Calculated properties

chromium cobalt germanide Cr2CoGe (#216)
functional: PBEsol+DMFT
Sommerfeld coefficient γ: 32.872 mJ/(mol K²)

Ti2MoS4Se2 (Cm)
functional: PBEsol+DMFT
Sommerfeld coefficient γ: 15.849 mJ/(mol K²)

intermetallic Ba2AgAu3 (#69)
functional: DFT-r2SCAN
energy above the ground-state hull: 0.0 meV/atom
E_coh: 3.57 eV per atom
electronic DOS g(EF): 0.31 per eV per atom
band-structure Sommerfeld coefficient γ_band: 4.32 mJ/(mol K²)
density: 9.42 g cm⁻³
formation enthalpy with spin-orbit coupling: -0.689 eV per atom

Mg2RhIn (I-4m2)
functional: DFT-r2SCAN
energy above the ground-state hull: 46 meV/atom
E_coh: 3.20 eV per atom
electronic DOS g(EF): 0.33 per eV per atom
band-structure Sommerfeld coefficient γ_band: 3.12 mJ/(mol K²)
density: 6.31 g cm⁻³

intermetallic CaLa5 (#189)
functional: DFT-r2SCAN
energy above the ground-state hull: 48 meV/atom
E_coh: 3.57 eV per atom
electronic DOS g(EF): 1.47 per eV per atom
band-structure Sommerfeld coefficient γ_band: 20.76 mJ/(mol K²)
density: 5.25 g cm⁻³

barium gallium oxide BaGa12O19 (#186)
functional: DFT-r2SCAN
vibrational entropy at 50 K: 26 J/(mol K)
vibrational entropy at 100 K: 118 J/(mol K)
vibrational entropy at 200 K: 352 J/(mol K)
vibrational entropy at 298 K: 563 J/(mol K)
vibrational entropy at 600 K: 1037 J/(mol K)
vibrational entropy at 1000 K: 1424 J/(mol K)

ordered Hf0.75Zr0.25Al2 (#156)
functional: DFT-r2SCAN
energy above the ground-state hull: 1 meV/atom
E_coh: 4.99 eV per atom
electronic DOS g(EF): 0.27 per eV per atom
band-structure Sommerfeld coefficient γ_band: 1.89 mJ/(mol K²)
density: 6.78 g cm⁻³
formation enthalpy with spin-orbit coupling: -0.536 eV per atom

intermetallic LaZnSn (#187)
functional: DFT-r2SCAN
energy above the ground-state hull: 45 meV/atom
E_coh: 3.61 eV per atom
electronic DOS g(EF): 0.56 per eV per atom
band-structure Sommerfeld coefficient γ_band: 3.96 mJ/(mol K²)
density: 6.76 g cm⁻³
formation enthalpy with spin-orbit coupling: -0.727 eV per atom

D022 VAl3 (I4/mmm)
functional: PBEsol+DMFT
Sommerfeld coefficient γ: 3.168 mJ/(mol K²)

nickel zinc germanide Ni12ZnGe3 (#123)
functional: DFT-r2SCAN
energy above the ground-state hull: 6 meV/atom
E_coh: 4.52 eV per atom
electronic DOS g(EF): 0.57 per eV per atom
band-structure Sommerfeld coefficient γ_band: 21.6 mJ/(mol K²)
density: 9.29 g cm⁻³

MnP4O11 (P21/c)
functional: r2SCAN+U
CV at 50 K: 46 J/(mol K)
CV at 100 K: 106 J/(mol K)
CV at 200 K: 192 J/(mol K)
CV at 298 K: 250 J/(mol K)
CV at 600 K: 336 J/(mol K)
CV at 1000 K: 371 J/(mol K)

NiCu3Au2 (Cmmm)
functional: DFT-r2SCAN
energy above the ground-state hull: 55 meV/atom
E_coh: 3.85 eV per atom
electronic DOS g(EF): 0.32 per eV per atom
band-structure Sommerfeld coefficient γ_band: 4.56 mJ/(mol K²)
density: 13.34 g cm⁻³
formation enthalpy with spin-orbit coupling: 0.001 eV per atom

Co2LaSiN (#63)
functional: PBEsol+DMFT
Sommerfeld coefficient γ: 23.725 mJ/(mol K²)

MgAg4Zn2 (I4/mmm)
functional: DFT-r2SCAN
energy above the ground-state hull: 77 meV/atom
E_coh: 2.33 eV per atom
electronic DOS g(EF): 0.31 per eV per atom
band-structure Sommerfeld coefficient γ_band: 5.11 mJ/(mol K²)
density: 8.06 g cm⁻³

PbB2O3F2 (P31m)
functional: DFT-r2SCAN
vibrational entropy at 50 K: 13.6 J/(mol K)
vibrational entropy at 100 K: 39.2 J/(mol K)
vibrational entropy at 200 K: 87.2 J/(mol K)
vibrational entropy at 298 K: 129.6 J/(mol K)
vibrational entropy at 600 K: 232.0 J/(mol K)
vibrational entropy at 1000 K: 324.0 J/(mol K)

BaCuAg (I-4m2)
functional: DFT-r2SCAN
energy above the ground-state hull: 54 meV/atom
E_coh: 3.06 eV per atom
electronic DOS g(EF): 0.48 per eV per atom
band-structure Sommerfeld coefficient γ_band: 3.39 mJ/(mol K²)
density: 6.26 g cm⁻³

intermetallic Pd6Cu2AgZn3 (#2)
functional: PBEsol+DMFT
Sommerfeld coefficient γ: 9.29 mJ/(mol K²)

erbium nickel indium germanide Er4Ni2InGe4 (#12)
functional: DFT-r2SCAN
energy above the ground-state hull: 0.0 meV/atom
electronic DOS g(EF): 0.28 per eV per atom
band-structure Sommerfeld coefficient γ_band: 7.3 mJ/(mol K²)
density: 9.38 g cm⁻³

Ti2Pd2In (P42/mnm)
functional: DFT-r2SCAN
energy above the ground-state hull: 0.0 meV/atom
E_coh: 4.54 eV per atom
electronic DOS g(EF): 0.67 per eV per atom
band-structure Sommerfeld coefficient γ_band: 7.95 mJ/(mol K²)
density: 8.30 g cm⁻³

CaLa2Rh4Sn3 (P-4m2)
functional: DFT-r2SCAN
energy above the ground-state hull: 66 meV/atom
E_coh: 4.91 eV per atom
electronic DOS g(EF): 0.66 per eV per atom
band-structure Sommerfeld coefficient γ_band: 15.5 mJ/(mol K²)
density: 8.07 g cm⁻³
formation enthalpy with spin-orbit coupling: -0.758 eV per atom

Cd6Ni2Pt (P-3m1)
functional: PBEsol+DMFT
Sommerfeld coefficient γ: 11.727 mJ/(mol K²)

YCo2RhSi2 (Imma)
functional: DFT-r2SCAN
energy above the ground-state hull: 19 meV/atom
E_coh: 5.52 eV per atom
electronic DOS g(EF): 0.20 per eV per atom
band-structure Sommerfeld coefficient γ_band: 2.76 mJ/(mol K²)
density: 7.19 g cm⁻³

intermetallic Y3ZnAl2 (#164)
functional: DFT-r2SCAN
energy above the ground-state hull: 15 meV/atom
E_coh: 3.94 eV per atom
electronic DOS g(EF): 0.47 per eV per atom
band-structure Sommerfeld coefficient γ_band: 6.72 mJ/(mol K²)
density: 4.60 g cm⁻³

intermetallic Y5Co2Ga (#140)
functional: DFT-r2SCAN
energy above the ground-state hull: 35 meV/atom
E_coh: 4.34 eV per atom
electronic DOS g(EF): 0.58 per eV per atom
band-structure Sommerfeld coefficient γ_band: 10.88 mJ/(mol K²)
density: 5.43 g cm⁻³

intermetallic TiRh3Al2 (#123)
functional: DFT-r2SCAN
energy above the ground-state hull: 65 meV/atom
E_coh: 5.74 eV per atom
electronic DOS g(EF): 0.64 per eV per atom
band-structure Sommerfeld coefficient γ_band: 9.00 mJ/(mol K²)
density: 8.22 g cm⁻³

intermetallic Sc4Cu2AuZn (#166)
functional: DFT-r2SCAN
energy above the ground-state hull: 9 meV/atom
E_coh: 4.05 eV per atom
electronic DOS g(EF): 0.70 per eV per atom
band-structure Sommerfeld coefficient γ_band: 13.12 mJ/(mol K²)
density: 6.57 g cm⁻³
formation enthalpy with spin-orbit coupling: -0.466 eV per atom

intermetallic Co7Rh (#187)
functional: DFT-r2SCAN
energy above the ground-state hull: 39 meV/atom
E_coh: 4.78 eV per atom
electronic DOS g(EF): 0.75 per eV per atom
band-structure Sommerfeld coefficient γ_band: 14.08 mJ/(mol K²)
density: 9.59 g cm⁻³

barium strontium tungsten oxide BaSrW2O8 (#82)
functional: DFT-PBEsol
average high-frequency dielectric constant: 3.610
mean linear thermal expansivity at 300 K: 12.37 10⁻⁶/K
overall Grueneisen parameter (T = 300 K): 1.178
constant-pressure heat capacity (Cp) at 300 K: 235.3 J/(mol K)
entropy at 298.15 K: 299.8 J/(mol K)
polarization-averaged long-wavelength refractive index: 1.900

Pd2CuZn3 (P4/mmm)
functional: DFT-r2SCAN
energy above the ground-state hull: 15 meV/atom
E_coh: 3.17 eV per atom
electronic DOS g(EF): 0.26 per eV per atom
band-structure Sommerfeld coefficient γ_band: 3.72 mJ/(mol K²)
density: 9.73 g cm⁻³

copper rhodium sulfide CuRh5S8 (#216)
functional: DFT-r2SCAN
energy above the ground-state hull: 40 meV/atom
E_coh: 4.47 eV per atom
electronic DOS g(EF): 0.44 per eV per atom
band-structure Sommerfeld coefficient γ_band: 14.6 mJ/(mol K²)
density: 5.84 g cm⁻³

intermetallic Hf4NiPd (#124)
functional: DFT-r2SCAN
energy above the ground-state hull: 35 meV/atom
E_coh: 6.09 eV per atom
electronic DOS g(EF): 0.65 per eV per atom
band-structure Sommerfeld coefficient γ_band: 9.12 mJ/(mol K²)
density: 13.05 g cm⁻³
formation enthalpy with spin-orbit coupling: -0.394 eV per atom

amorphous In22.1Zn9.7Zr8.5O59.8
functional: r2SCAN+rVV10
remark: a learned potential made the glass
vibrational entropy at 300 K: 2.68 k_B per atom
zero-point energy: 60.6 meV/atom